Computed values

HfZrNi2Sn2 (Pm) by DFT (r2SCAN) → avg. Bader vol. (Hf) 15.1 Å3, avg. Bader vol. (Zr) 15.0 Å3, avg. Bader vol. (Ni) 17.3 Å3, avg. Bader vol. (Sn) 24.3 Å3
Ag1 O7 P2 Sc1 (No. 5) by DFT (r2SCAN) → electron polaron coupling constant α 2.84, binding energy of the electron polaron 170 meV, polaron effective mass m*p (electron) 1.1 m_0, average LO phonon energy 58 meV
tetragonal tellurium dioxide (101) on a silica(101) (P4_12_12) substrate by r2SCAN+rVV10 → shortest interatomic distance across the interface 1.60 Å, interface dipole -2.68 eV
C16H14Cl2N2O2 (No. 14) by r2SCAN+rVV10 → 2p-projected electron count per C site in the occupied bands 2.7, occupied C 2p band center relative to the valence band maximum -4.83 eV, 1s-projected electron count per H site in the occupied bands 0.7, occupied H 1s band center relative to the valence band maximum -5.73 eV, 2p-projected electron count per O site in the occupied bands 4.7, occupied O 2p band center relative to the valence band maximum -3.17 eV
In1 Mg2 Y1 (No. 123) by DFT (r2SCAN) → mean interband ε″ (800–2500 nm) 23
Cd6ZnS2Se5 (R3m), Ga substituting for Cd (site 1 of 6), 1 in 24 by DFT (PBEsol) (remark: doubtful) → substitution energy 0.58 eV
Ba1 Co1 Pd1 Sb2 (No. 129) by DFT (r2SCAN) → magnitude of the spin contribution to the cobalt magnetic moment in the presence of SOC 1.82 μ_B
Ag2 B1 Ga1 S4 (No. 82) by DFT (r2SCAN) → r²SCAN bandgap excluding SOC 2.11 eV
Cr1 O2 (No. 12) by hybrid DFT (HSE06) → calculated direct gap Eg^dir 0.81 eV
titanium/gallium antimonide (001) stack by DFT (r2SCAN) → interfacial energy σ -0.10 J/m^2
Ag1 As1 Cu2 S4 (No. 121), conduction electrons by HSE06 + spin-orbit coupling → S at carrier concentration 1e+18 cm⁻³ and T = 600 K -533 μV/K, S at carrier concentration 1e+19 cm⁻³ and T = 600 K -344 μV/K, S at carrier concentration 1e+20 cm⁻³ and T = 600 K -191 μV/K, S at carrier concentration 1e+21 cm⁻³ and T = 600 K -80 μV/K
Br7 Na2 Rb1 Sn2 (No. 44) by r2SCAN+rVV10 → electron effective mass along a 0.14 m_0, electron mass parallel to the c-axis 0.41 m_0, electron effective mass along [010] 7.3 m_0